[DFT (r2SCAN)] BiMg4CaSrSb3 (space group P2_1/m, no. 11): cell volume V = 615.6 Å³, number of atoms in the cell = 20
[DFT (PBEsol)] ReB2 (space group P63/mmc): volume of the conventional unit cell = 105.7 Å³, number of formula units Z = 4
[HSEsol] Al4BaC2N2 (space group P4_2/m, no. 84): unit cell volume = 225.0 Å³, number of atoms in the cell = 18, volume per atom = 12.50 Å³
[PET-OMat-S (machine-learned potential)] GaOsCl6 (space group R-3m, no. 166) (remark: not the ground state): volume of the unit cell (hexagonal axes, Z = 3) = 883.9 Å³
[DFT (r2SCAN)] Ag4P2O7 (space group Fmm2): unit-cell volume = 770.6 Å³, number of atoms in the cell = 52
[DFT (PBE)] Li7CuO10 (space group C2/m, no. 12): cell volume V = 325.4 Å³, number of atoms in the cell = 36
[BEEF-vdW] Ca2Nb4IrPt3 (space group Amm2) (remark: doubtful: it relaxed to a cell whose proportions differ from the given one's by over 8%): unit-cell volume = 423.7 Å³, number of atoms in the cell = 20
[PET-OMat-S (machine-learned potential)] SnZrO4 (space group Pc, no. 7): unit-cell volume = 146.4 Å³, number of formula units Z = 2, volume per atom = 12.20 Å³
[r2SCAN+rVV10] SrMg5Sb4 (space group P-3m1): unit cell volume (10 atoms) = 279.5 Å³, volume per atom = 27.95 Å³
[DFT (PBEsol)] Zr2ZnGa3 (space group R-3m): conventional cell volume (hexagonal axes, Z = 3) = 296.4 Å³, volume per atom = 16.47 Å³
[r2SCAN+D3(BJ)] Ga2Se2S (space group Cm, no. 8): unit cell volume (20 atoms) = 443.6 Å³
[DFT (r2SCAN)] PdNa2P (space group P6_3/mmc, no. 194): unit-cell volume (Z = 2) = 156.5 Å³